Computed values

MACE-MPA-0 (machine-learned potential) predicts that Al₂MgBa₂As₄ (C2/m, #12) has a unit cell volume of 471.6 Å³ and a number of formula units Z of 2.